We ran r2SCAN0 on LiBeCl3 in C2/m and found that its unit-cell volume (Z = 4) is 442.0 Å³ and its volume per atom is 22.10 Å³. When RhSnS in Pbca is calculated with r2SCAN, the unit-cell volume is 445.4 Å³ and the number of formula units Z is 8. When Sc₂In₂GaN₅ in R-3m is calculated with PET-OMAD-S (machine-learned potential), the cell volume V (hexagonal axes) is 340.7 Å³ and the number of formula units Z is 3. We ran PBE on Hf3Si2 in P4/mbm and found that its volume of the unit cell (10 atoms) is 181.9 Å³. When LiGe6 in Cmcm is calculated with PBEsol, the volume of the unit cell is 606.1 Å³, the number of formula units Z is 4 and the volume per atom is 21.65 Å³. When hexagonal Li₃Sb is calculated with PBE, the unit cell volume (Z = 2) is 157.9 Å³. When Ti3Ir3GeSi2 in P-6 is calculated with SevenNet-0 (machine-learned potential), the unit cell volume is 135.2 Å³, the number of atoms in the cell is 9 and the volume per atom is 15.02 Å³. We ran r2SCAN on Cd₂PI in Pmc2₁ and found that its volume of the unit cell (Z = 2) is 255.3 Å³. We ran r2SCAN on LiAg3In2Cl6 in C2 and found that its conventional cell volume is 598.0 Å³ and its number of atoms in the cell is 24. When layered LiCrO₂ in R-3m is calculated with r2SCAN+U+rVV10, the volume of the conventional unit cell (hexagonal axes, 12 atoms) is 103.6 Å³. We ran r2SCAN on Th2NiP2 in P63/mmc and found that its volume of the unit cell (Z = 2) is 208.8 Å³. When CuAl₂Se₄ in I-42m is calculated with r2SCAN, the volume of the unit cell is 327.3 Å³, the number of atoms in the cell is 14 and the volume per atom is 23.38 Å³. When Ba₃Sb₂Si₂ in Immm is calculated with r2SCAN, the unit cell volume is 484.3 Å³ and the number of formula units Z is 2. When YSc₂Ru in Immm is calculated with r2SCAN, the conventional cell volume is 179.1 Å³ and the number of atoms in the cell is 8. We ran PBE on NaGdS2 in R-3m and found that its unit-cell volume (hexagonal axes) is 282.5 Å³ and its number of formula units Z is 3. We ran PBE0 on ZnHgSn₂P₃Sb in P1 and found that its volume of the unit cell is 207.8 Å³, its number of atoms in the cell is 8 and its volume per atom is 25.98 Å³.